When Al9Tl3N2 (P-3m1) is calculated with PBEsol+SOC, the cell volume V (Z = 1) is 252.0 Å³ and the volume per atom is 18.00 Å³.